Simulation summary

Y3Zn2Si (P4/mmm), on the lattice of Y3Zn2Ga
functional: DFT-HSE06
lowest q = 0 optical phonon frequency ν_opt (minus sign if imaginary): 63.42 cm⁻¹

YNi3Si (P4mm)
functional: DFT-r2SCAN
CIE L*: 83
CIELAB a*: 0.00
colour coordinate b*: 4
chroma in the CIE L*a*b* colour space: 4